First-principles data

monoclinic Cu2SiS3 (201), top layer Cu (out of CuS), then S (out of SiS), Cu, CuS and SiS, from the bulk band edges
functional: r2SCAN
surface electron affinity (EA): 3.98 eV